Li3ErY2Se6 (space group C2/m) | r²SCAN shifted to the HSE06 gap | n<sub>∞</sub>: 2.45 | high-frequency dielectric constant: 6.01 | index of refraction at 589 nm: 2.61 | double refraction at long wavelengths: 0.100 | birefringence (λ = 589 nm): 0.137 | lowest photon energy with direct absorption coefficient α<sub>dir</sub> ≥ 1 μm⁻¹: 3.58 eV
Tl<sub>3</sub>Zn<sub>2</sub>PdF<sub>9</sub> (space group P-3m1) | r²SCAN | m<sub>h</sub>* (ab plane): 1.6 mₑ | hole effective mass along c: 2.0 mₑ
NdGa3(BO3)4 (space group R32), Nd vacancy | r²SCAN with HSE06 band edges (remark: further charges may be stable) | free-to-bound emission linewidth at 300 K (electron capture in charge state -2): 0.87 eV
NiAl(110) grown on LaSb(100) | r²SCAN+rVV10 | work of separation W<sub>sep</sub>: 1.56 J m⁻² | shortest nearest-neighbor distance across the interface: 2.64 angstrom | work function difference (film minus the substrate): 1.00 eV
Ba<sub>6</sub>Te<sub>5</sub>Se (space group C2/m) | r²SCAN + spin-orbit coupling | intrinsic Seebeck coefficient at 900 K with DOS scattering: -469 uV/K
CuC<sub>4</sub>N<sub>2</sub>H<sub>4</sub>Cl<sub>2</sub> (space group C2/m) | r²SCAN+rVV10 shifted to the HSE06 gap | lowest photon energy with direct absorption coefficient α<sub>dir</sub> ≥ 1 μm⁻¹: 3.25 eV | calculated optical absorption onset relative to E<sub>g</sub>: 0.08 eV | lowest photon energy with direct absorption coefficient α<sub>dir</sub> ≥ 10 μm⁻¹: 3.32 eV | α at 589 nm (direct transitions only): 0.00 per μm | ideal solar cell efficiency η (thickness L = 0.5 μm, direct absorption): 2.2 %
α-gallium trifluoride | r²SCAN+U | ΔH<sub>f</sub>: -2.9 eV/atom; vs lab value: formation enthalpy = -1163 kJ/mol (298 K)
TlSrPuCl<sub>6</sub> (space group P-31c) | r²SCAN+U | atomic volume: 35 Å³/atom
Rb<sub>2</sub>CuBr<sub>2</sub>Cl<sub>2</sub> (space group Cmce) | r²SCAN+rVV10 | magnetic moment: 0.0 μB/atom
NaZrRhSn (space group F-43m) | r²SCAN | calculated bandgap energy: 1.3 eV
CrMn<sub>3</sub>Co<sub>4</sub> (space group I4/mmm) | r²SCAN | ΔH<sub>f</sub>: -0.1 eV/atom
Cs<sub>2</sub>AuICl<sub>6</sub> (space group I4/mmm) | r²SCAN+rVV10 | principal component of the electric field gradient at the cesium site: 0.59 ×10²¹ V/m² | cesium electric field gradient (EFG) asymmetry parameter: 0.00 | Cs NQCC (absolute value): 0.049 MHz | highest-frequency Cs NQR line: 0.011 MHz | principal component of the electric field gradient at the iodine site: -152 ×10²¹ V/m² | iodine electric field gradient (EFG) asymmetry parameter: 0.00
a-Al<sub>2</sub>HfO<sub>5</sub>, substitutional boron on the aluminum site, averaged over sites | r²SCAN (remark: the same calculation in HSE06 failed its lab check; a learned potential made the glass) | (+1/0) donor level above the valence band: 0.10 eV | acceptor ionization energy (0/−1): 4.35 eV
FeCoGa2 (space group I4/mmm) | r²SCAN | magnetic transition temperature from mean-field theory (MFT): 917 K | Weiss temperature: -330 K | spin-wave velocity v<sub>sw</sub> (maximum): 110 km s⁻¹
CaHfN<sub>2</sub> (space group I4<sub>1</sub>/amd) | GGA-PBEsol | atomic volume: 13 Å³/atom
Ba3CaS4 (space group P4/mmm), on the lattice of Ba3CaSe4 | GGA-PBEsol (remark: without LO-TO splitting) | highest optical phonon frequency at Γ: 257 cm-1
InGa<sub>3</sub>NSb<sub>3</sub> (space group P3m1) | revTPSS | mean density of states in a window of roughly ±0.2 eV centred on E<sub>F</sub>: 0.240 states/eV per atom
Cr<sub>2</sub>Ni<sub>9</sub>Rh (space group P4/mmm) | r²SCAN + spin-orbit coupling | spin magnetisation: 1.08 T
ZnGeAs2 (space group P-4m2), at 300 K | r²SCAN | a-axis lattice thermal conductivity of a single 100 nm grain: 12 W/(m·K) | b-axis κ<sub>ph</sub> within one 100 nm crystallite: 12 W/(m·K) | single-grain lattice thermal conductivity κ<sub>l</sub> (c axis, 100 nm grain): 8.7 W/(m·K)
Ba<sub>2</sub>PtNpO<sub>6</sub> (space group C2/m) | r²SCAN | absolute value of the spin moment μ<sub>S</sub> at the Np site (SOC included): 0.91 μB
Ca<sub>4</sub>NiO<sub>6</sub> (space group R-3c), substitutional chlorine on the oxygen site, chemical potentials set by the host's decomposition products | r²SCAN with HSE06 band edges (remark: further charges may be stable) | midgap formation energy: 2.28 eV
AgPSe<sub>3</sub> (space group C2/m) | r²SCAN+rVV10 (remark: elastically unstable) | density ρ: 5.32 g/cm^3
C<sub>6</sub>H<sub>7</sub>N<sub>3</sub>O (space group C2/c) | HSE | calculated bandgap energy: 4.1 eV
YRu<sub>2</sub>Ga<sub>2</sub>C (space group P4/mmm) | r²SCAN | atomic volume: 15 Å³/atom
dinickel boride(110) (space group I4/mcm), terminated by Ni over 2 B | r²SCAN | workfunction: 4.7 eV
Zr2Pd2GaBi (space group I-42d), (001) surface, ending in Zr over GaBi, from the bulk band edges | HSE | surface electron affinity χ: 3.6 eV
MnZnSn<sub>4</sub> (space group I4/mcm) | r²SCAN | absolute value of the spin moment μ<sub>S</sub> at the Mn site (SOC included): 3.63 μB
Sn<sub>4</sub>Pb<sub>2</sub>S<sub>3</sub>Te<sub>3</sub> (space group P3m1) | DFT-LDA (remark: doubtful: it includes the strain energy of another functional's geometry) | ΔH<sub>f</sub>: -0.4 eV/atom
SrMgSbF (space group P4/nmm), Sb on F's site, in the growth that favours it most | r²SCAN with HSE06 band edges | midgap formation energy: 3.38 eV
AuSc<sub>6</sub>S<sub>4</sub> (space group Cmcm) | r²SCAN | total DOS at the Fermi energy calculated with SOC: 0.55 per eV per atom
W<sub>3</sub>Be<sub>4</sub>B<sub>4</sub> (space group Immm) | r²SCAN | B<sub>0</sub>: 246 GPa
Lu<sub>2</sub>TaNbO<sub>8</sub> (space group P2), constrained to the Gd<sub>2</sub>TaNbO<sub>8</sub> lattice | r²SCAN | onset of the high-absorption region (α ≥ 10/μm): 4.607 eV | reflectivity at 589 nm: 14.74 % | index of refraction at 589 nm: 2.246 | absorption index k at 589 nm: 0.000 | index of refraction at 193 nm: 2.247 | absorption index k at 193 nm: 1.014